{"compound": "Ca8PtN4", "space_group": "F-43m", "method": "r2SCAN", "Fröhlich coupling constant α for holes": 0.379, "hole polaron binding energy [meV]": 16, "⟨ħω_LO⟩ [meV]": 43}